BaGe3 (P6_3/mmc) by anisotropic Eliashberg theory in PBEsol → superconducting transition temperature from anisotropic Eliashberg theory 5.0 K [experiment: superconducting temperature 4 K (P63/mmc)]